DFT results

We ran r2SCAN meta-GGA on TiCo2Ni6 (C2/m) and found that its field gradient Vzz (Ti) is -0.47 ×10²¹ V/m², its field gradient's asymmetry (Ti) is 0.24, its quadrupole coupling size (Ti) is 2.80 MHz, its highest NQR line (Ti) is 0.596 MHz, its field gradient Vzz (Co) is -2.54 ×10²¹ V/m² and its field gradient's asymmetry (Co) is 0.57.
We ran r²SCAN+U on tetragonal CaMg6VO8 (P4/mmm, tetragonal) and found that its electron density of states mass is 0.37 m_e, its effective density of conduction states at 300 K is 5.6e+18 per cm³, its distance to the next conduction band of its spin is 1.08 eV, its hole mass is 2.9 m_e, its hole density of states mass is 4.4 m_e and its effective density of valence states at 300 K is 2.3e+20 per cm³.